Calculated properties

InPd₃Ca₂ in #166
functional: HSE06
unit cell volume (hexagonal axes): 370.6 Å³
number of atoms in the cell: 18

Ca6SiGeO2 in Imm2
functional: PBEsol
unit cell volume (20 atoms): 406.4 Å³